Calculated properties

crystal	symmetry	method	remark	result
Ir3K4RhS8	R-3m	r2SCAN shifted to the HSE06 gap	-	computed onset above band gap 0.13 eV; onset of direct absorption at 10 per μm 2.73 eV; direct absorption at 589 nm 0.69 per μm; efficiency of an ideal solar cell 0.5 μm thick by direct absorption 18.4 %
copper germanium sulfide (Cu2GeS3)	Fdd2	r2SCAN shifted to the HSE06 gap	-	computed onset above band gap 0.09 eV; onset of direct absorption at 10 per μm 1.88 eV; direct absorption at 589 nm 15 per μm; efficiency of an ideal solar cell 0.5 μm thick by direct absorption 30.1 %
Br3PbTl	R3c	r2SCAN shifted to the HSE06 gap with spin–orbit coupling	-	computed onset above band gap 0.04 eV; onset of direct absorption at 10 per μm 3.06 eV; direct absorption at 589 nm 0.00 per μm; efficiency of an ideal solar cell 0.5 μm thick by direct absorption 16.1 %
Na2TiSb2Se6	C2/m	r2SCAN+rVV10 shifted to the HSE06 gap	-	computed onset above band gap 0.06 eV; onset of direct absorption at 10 per μm 1.02 eV; efficiency of an ideal solar cell 0.5 μm thick by direct absorption 27.7 %
BFe2O4	Pmc21	r2SCAN+U shifted to the HSE06 gap	-	computed onset above band gap 0.00 eV; onset of direct absorption at 10 per μm 0.77 eV; direct absorption at 589 nm 0.63 per μm; efficiency of an ideal solar cell 0.5 μm thick by direct absorption 22.4 %
CsO8PtS2	P-1	r2SCAN shifted to the HSE06 gap	-	computed onset above band gap 0.09 eV; efficiency of an ideal solar cell 0.5 μm thick by direct absorption 24.8 %
TlNpMoO6	P-31c	r2SCAN shifted to the HSE06 gap	-	computed onset above band gap 0.25 eV; onset of direct absorption at 10 per μm 4.16 eV; direct absorption at 589 nm 0.00 per μm; efficiency of an ideal solar cell 0.5 μm thick by direct absorption 9.0 %
TlBa2AcO5	Cmc21	r2SCAN shifted to the HSE06 gap	-	computed onset above band gap 0.40 eV; onset of direct absorption at 10 per μm 3.39 eV; direct absorption at 589 nm 0.00 per μm; efficiency of an ideal solar cell 0.5 μm thick by direct absorption 7.2 %
BaCuDyTe3	Cmcm	r2SCAN+rVV10 shifted to the HSE06 gap	4f levels left out	computed onset above band gap 0.76 eV; onset of direct absorption at 10 per μm 2.92 eV; direct absorption at 589 nm 2.9 per μm; efficiency of an ideal solar cell 0.5 μm thick by direct absorption 15.7 %
SeTeW	P-3m1	r2SCAN+rVV10 shifted to the HSE06 gap	-	computed onset above band gap 0.70 eV; onset of direct absorption at 10 per μm 1.76 eV; direct absorption at 589 nm 21 per μm; efficiency of an ideal solar cell 0.5 μm thick by direct absorption 14.6 %
Ba3LiO9Ru2	Cmcm	r2SCAN shifted to the HSE06 gap	-	computed onset above band gap 0.23 eV; onset of direct absorption at 10 per μm 0.88 eV; direct absorption at 589 nm 16 per μm; efficiency of an ideal solar cell 0.5 μm thick by direct absorption 10.8 %
F8FeTc2	P-1	r2SCAN+U shifted to the HSE06 gap	-	computed onset above band gap 0.03 eV; onset of direct absorption at 10 per μm 3.05 eV; direct absorption at 589 nm 0.00 per μm; efficiency of an ideal solar cell 0.5 μm thick by direct absorption 7.2 %
MnSe5SnSr2	Cmc21	r2SCAN+rVV10 shifted to the HSE06 gap	-	computed onset above band gap 0.05 eV; onset of direct absorption at 10 per μm 2.13 eV; direct absorption at 589 nm 9.7 per μm; efficiency of an ideal solar cell 0.5 μm thick by direct absorption 21.7 %
C15H17N3O2S	P-1	r2SCAN+rVV10 shifted to the HSE06 gap	-	computed onset above band gap 0.14 eV; onset of direct absorption at 10 per μm 2.28 eV; direct absorption at 589 nm 0.14 per μm; efficiency of an ideal solar cell 0.5 μm thick by direct absorption 18.1 %
AuInS4Zn2	I-42m	r2SCAN shifted to the HSE06 gap	-	computed onset above band gap 0.04 eV; onset of direct absorption at 10 per μm 3.05 eV; direct absorption at 589 nm 4.7 per μm; efficiency of an ideal solar cell 0.5 μm thick by direct absorption 28.5 %
F9Sr4	I4/mmm	r2SCAN shifted to the HSE06 gap	-	computed onset above band gap 0.07 eV; onset of direct absorption at 10 per μm 1.92 eV; efficiency of an ideal solar cell 0.5 μm thick by direct absorption 27.0 %
GeSe2Sr	Pmn21	r2SCAN+rVV10 shifted to the HSE06 gap	-	computed onset above band gap 0.03 eV; onset of direct absorption at 10 per μm 1.66 eV; direct absorption at 589 nm 12 per μm; efficiency of an ideal solar cell 0.5 μm thick by direct absorption 29.6 %
Cl18CsErTa6	P-31c	r2SCAN+rVV10 shifted to the HSE06 gap	4f levels left out	computed onset above band gap 0.05 eV; onset of direct absorption at 10 per μm 1.89 eV; direct absorption at 589 nm 33 per μm; efficiency of an ideal solar cell 0.5 μm thick by direct absorption 17.9 %
CePu3Rb4S8	R-3m	r2SCAN+rVV10 shifted to the HSE06 gap	-	computed onset above band gap 0.00 eV; onset of direct absorption at 10 per μm 3.10 eV; direct absorption at 589 nm 0.00 per μm; efficiency of an ideal solar cell 0.5 μm thick by direct absorption 11.8 %
C10H9CuN2O8	P-1	r2SCAN+rVV10 shifted to the HSE06 gap	-	computed onset above band gap 0.69 eV; onset of direct absorption at 10 per μm 3.00 eV; direct absorption at 589 nm 0.00 per μm; efficiency of an ideal solar cell 0.5 μm thick by direct absorption 8.1 %
Br6SnZr	C2/m	r2SCAN+rVV10 shifted to the HSE06 gap	-	computed onset above band gap 0.03 eV; onset of direct absorption at 10 per μm 2.66 eV; direct absorption at 589 nm 0.00 per μm; efficiency of an ideal solar cell 0.5 μm thick by direct absorption 10.9 %
gamma-GeSe4Sr2	-	r2SCAN+rVV10 shifted to the HSE06 gap	-	computed onset above band gap 0.66 eV; onset of direct absorption at 10 per μm 3.52 eV; direct absorption at 589 nm 0.00 per μm; efficiency of an ideal solar cell 0.5 μm thick by direct absorption 2.0 %
LiNa2Sc3Se6	C2/m	r2SCAN shifted to the HSE06 gap	-	computed onset above band gap 0.74 eV; onset of direct absorption at 10 per μm 3.02 eV; direct absorption at 589 nm 0.00 per μm; efficiency of an ideal solar cell 0.5 μm thick by direct absorption 4.1 %
N2SZr2	P63/mmc	r2SCAN shifted to the HSE06 gap	-	computed onset above band gap 1.89 eV; onset of direct absorption at 10 per μm 3.61 eV; direct absorption at 589 nm 0.00 per μm; efficiency of an ideal solar cell 0.5 μm thick by direct absorption 1.0 %